DFT results

* Pd3Fe [I4/mmm]: r2SCAN volume of the conventional unit cell (8 atoms) 115.0 Å³
* RuBiO3 [R3m]: SevenNet-0 (machine-learned potential) (remark: doubtful: it relaxed to a cell whose proportions differ from the given one's by over 8%) volume of the conventional unit cell (hexagonal axes, 15 atoms) 206.8 Å³